{"formula": "rhombohedral HfNb2C2", "sg": "R-3m, No. 166", "case": "spin-orbit: if heavy", "xc": "the Boltzmann equation for a metal (on r2SCAN's electron-phonon coupling, with PBEsol's spin-orbit correction)", "r2SCAN electron-phonon resistivity at 300 K, SOC-corrected where applicable [uOhm cm]": 17.83, "electrical resistivity due to phonon scattering at 300 K in the direction of highest conductivity (r²SCAN plus any spin-orbit coupling correction) [uOhm cm]": 16.87, "resistivity anisotropy ρ_max/ρ_min (r2SCAN, with any spin-orbit correction)": 1.19, "electron mean free path λ at 300 K (r2SCAN, with any SOC correction) [nm]": 13.3, "r2SCAN Drude scattering time τ of electrons at 300 K, including any SOC correction [fs]": 21.1, "r2SCAN resistivity of a square wire of width 8 nm at 300 K, including any spin-orbit correction [uOhm cm]": 41.1}